Computed values

Q: What does DFT (r2SCAN) give for TiNb3Ni4 (I4mm)?
A: The volume of the conventional unit cell (16 atoms) is 225.5 Å³ and the volume per atom is 14.09 Å³.